{"compound": "Sc-Pd compound Sc3Pd4", "space_group": "#148", "method": "r²SCAN", "modulus of rigidity [GPa]": 28.0, "elastic modulus [GPa]": 77.9, "Poisson coefficient": 0.39, "calculated density [g/cm^3]": 7.63, "B [GPa]": 121, "universal anisotropy": 0.37}